Calculated properties

P63/mmc Hf(10-10) on P3121 Se(10-10)
functional: r²SCAN+rVV10 with HSE06 band edges
remark: this method failed a lab check: a barrier's change between two metals on one substrate
electron barrier height: 1.14 eV
hole barrier height: 0.43 eV

Bi₂MoO₆(100) contacted by Sb₂Te(0001)
functional: r²SCAN+rVV10 with HSE06 band edges
remark: this method failed a lab check: a barrier's change between two metals on one substrate
electron barrier height: 0.0695 eV
hole barrier height: 2.98 eV

CdTe(110) contacted by NbSi₂(10-10)
functional: r²SCAN+rVV10 with HSE06 band edges
remark: this method failed a lab check: a barrier's change between two metals on one substrate
electron barrier height: 0.30 eV
hole barrier height: 0.99 eV

ZrNi₃/Ge(110) metal-semiconductor junction
functional: r²SCAN with HSE06 band edges
remark: this method failed its lab check
electron barrier height: 0.49 eV
hole barrier height: 0.17 eV

Cmcm YGe3(001) on P-6m2 InSe(0001)
functional: r²SCAN+rVV10 with HSE06 band edges
remark: this method failed a lab check: a barrier's change between two metals on one substrate
electron barrier height: -0.23 eV
hole barrier height: 1.33 eV

Rh₂Si/Si(001) metal-semiconductor junction, with Zr segregation
functional: r²SCAN with HSE06 band edges
remark: this method failed its lab check
electron barrier height: 0.62 eV
hole barrier height: 0.50 eV

In(101) bonded to Si₃N₄(0001) (β-silicon nitride structure)
functional: r²SCAN+rVV10 with HSE06 band edges
electron barrier height: 3.70 eV

Sb in place of Si at the interface of Er3Si5(11-21) on Si(001), 1.69×10¹⁴ per cm²
functional: r²SCAN
remark: a nearly equal site gives another shift; a lone dopant may differ; an idealized interface; this method failed its lab check
electron injection barrier at the contact: 0.21 eV
p-type Schottky barrier height: 0.57 eV

AlSb(100) contacted by HoRh(100), fit 2
functional: r²SCAN+rVV10 with HSE06 band edges
remark: this method failed a lab check: a barrier's change between two metals on one substrate; 4f levels left out
electron barrier height: 0.998 eV
hole barrier height: 0.557 eV

tetragonal ZrO₂(001) contacted by Ta(100)
functional: r²SCAN+rVV10 with HSE06 band edges
remark: this method failed a lab check: a barrier's change between two metals on one substrate
electron barrier height: 1.27 eV
hole barrier height: 4.42 eV

BaSe(100) contacted by LaH₂(111)
functional: r²SCAN+rVV10 with HSE06 band edges
remark: this method failed a lab check: a barrier's change between two metals on one substrate
electron barrier height: 0.01 eV
hole barrier height: 2.66 eV

ZrC/SiGe(001) metal-semiconductor junction
functional: r²SCAN with HSE06 band edges
remark: this method failed its lab check
electron barrier height: 0.58 eV
hole barrier height: 0.45 eV

Be(0001) bonded to AlF₃(11−20) (rhombohedral trifluoride structure)
functional: r²SCAN+rVV10 with HSE06 band edges
electron barrier height: 2.24 eV

BeCu/4H-SiC(0001) metal-semiconductor junction
functional: r²SCAN with HSE06 band edges
remark: this method failed its lab check
electron barrier height: 1.33 eV
hole barrier height: 1.80 eV

1L-InSe in contact with Pd(100)
functional: r²SCAN+rVV10 with HSE06 band edges
remark: this method failed a lab check: a barrier's change between two contacts, against spectra
electron barrier height: 0.627 eV
hole barrier height: 1.785 eV

Pd(111) bonded to KMgF₃(110) (cubic perovskite structure)
functional: r²SCAN+rVV10 with HSE06 band edges
electron barrier height: 4.12 eV

cubic ZnS(110) contacted by CuAl(10-1)
functional: r²SCAN+rVV10 with HSE06 band edges
remark: this method failed a lab check: a barrier's change between two metals on one substrate
electron barrier height: 1.39 eV
hole barrier height: 2.01 eV

TiAl(101) bonded to GaN(10−10) (wurtzite structure)
functional: r²SCAN+rVV10 with HSE06 band edges
electron barrier height: 0.81 eV

NbC/diamond(110) metal-semiconductor junction
functional: r²SCAN with HSE06 band edges
remark: this method failed its lab check
electron barrier height: 4.37 eV
hole barrier height: 0.93 eV

TiO₂(101) (P4₂/mnm) contacted by ZrW₂(111)
functional: r²SCAN+rVV10 with HSE06 band edges
remark: this method failed a lab check: a barrier's change between two metals on one substrate
electron barrier height: 0.41 eV
hole barrier height: 2.96 eV

Fe3Ge on Ge(001)
functional: r²SCAN with HSE06 band edges
electron barrier height: 0.546 eV
hole barrier height: 0.107 eV

AlN(0001)B contacted by Ti₅Al₂C₃(0001), fit 2
functional: r²SCAN+rVV10 with HSE06 band edges
remark: this method failed a lab check: a barrier's change between two metals on one substrate
electron barrier height: 1.05 eV
hole barrier height: 4.59 eV

SrSb₂O₆(10-11) contacted by Nb₂AlC(0001), fit 3
functional: r²SCAN+rVV10 with HSE06 band edges
remark: this method failed a lab check: a barrier's change between two metals on one substrate
electron barrier height: 0.779 eV
hole barrier height: 4.08 eV

P63/mmc AuSn(10-10) on I-42d ZnSnP2(101)
functional: r²SCAN+rVV10 with HSE06 band edges
remark: this method failed a lab check: a barrier's change between two metals on one substrate
electron barrier height: 0.910 eV
hole barrier height: 0.807 eV